Calculated properties

r2SCAN predicts that NbCuGe [P4/nmm] has an atomic volume of 15 Å^3/atom.
r²SCAN+rVV10 gives C6H4HgN4S2 [C2/c] an elastic stiffness constant C11 of 29.0 GPa, an elastic stiffness constant C12 of 13.1 GPa, an elastic stiffness constant C13 of 6.8 GPa, an elastic stiffness constant C22 of 28.3 GPa, an elastic stiffness constant C23 of 5.1 GPa and an elastic stiffness constant C33 of 32.9 GPa.
r2SCAN predicts that Pd3Au2In2Sn(11-20) [R3m] (slab thickness = 6.6 Å) has a calculated VBM–CBM gap of 0.0 eV.
As measured, Pb3O2(SO4) (P21/m) has a density of 7.63 g/cm³ (β, monoclinic, calculated from X-ray cell). r²SCAN+rVV10 gives dibasic lead sulfate (Pb3O2(SO4)) [P21/m] a density of 7.77 g/cc.
r²SCAN+rVV10 gives SnTa3Te6 [P63/mcm] a formation energy of -0.3 eV atom⁻¹.
vdW-DF2 gives RbCsMgBr4 [I4mm] a hole conductivity effective mass (directional harmonic mean) of 1.626 m₀.
r²SCAN+U predicts that RbFeBP2O8(OH) [P21/c] has a convex hull distance ΔE_hull of 0.0 meV atom⁻¹ and a density of 3.19 g/cc.
PBEsol predicts that AcFeO6Br [P312] has a density of states within about 0.2 eV of the Fermi energy of 0.481 states/eV per atom, a degree of spin polarisation around EF of -99.64 % and a maximum local spin moment of 1.593 μB.